Computed values

GeO5Y2 (space group Cmc21, orthorhombic), +2% (001) biaxial strain by r²SCAN => energy relative to the unstrained cell 7.774 meV/atom, mean in-plane stress, positive in tension 4.476 GPa
TlInZnSiTe4 (space group I222) by LDA => volume 27.3 Å³ per atom
CaMgTaN3 (space group P21/m) by r²SCAN => energy above hull 62 meV/atom, cohesive energy 5.69 eV/atom, density 6.70 g/cm³, formation energy with spin-orbit coupling -1.337 eV/atom
film of ThTe(111) on InSe(0001) [P-6m2] by r²SCAN+rVV10 => shortest distance across 2.75 Å, interface dipole -2.41 eV
CdZn2Se3 (space group Imm2) by G0W0 with spin-orbit coupling => calculated band gap 2.15 eV
STe5W3 (space group Cm, monoclinic) by rVV10 => volume 25.6 Å³ per atom
TiMoCAs (space group P-6m2), on the lattice of TiNbCAs by GGA-PBEsol => density of states within about 0.2 eV of the Fermi level 0.438 states/eV per atom
Cl2CoO8 (space group R-3, rhombohedral), ultrathin sheet, 2 layers thick by rVV10 => cleavage energy 0.23 J/m²
C10H12N4O4 (space group P21, monoclinic) by r²SCAN+rVV10 => energy above hull 222 meV/atom, cohesive energy 4.84 eV/atom, density 1.65 g/cm³
Br3LiPu (space group P21/m, monoclinic) by HSE => calculated least direct gap 1.16 eV
GaLaPd (space group P-6m2, hexagonal) by GGA-PBEsol => lowest optical phonon at the zone centre (negative if imaginary) 98.95 cm⁻¹
Ba2Sb2Sn (space group Cmc21, orthorhombic), calculated at 600 K by r²SCAN+rVV10 => lattice thermal conductivity within one 100 nm grain (a) 0.76 W/(m K), lattice thermal conductivity within one 100 nm grain (b) 0.41 W/(m K), lattice thermal conductivity within one 100 nm grain (c) 0.41 W/(m K)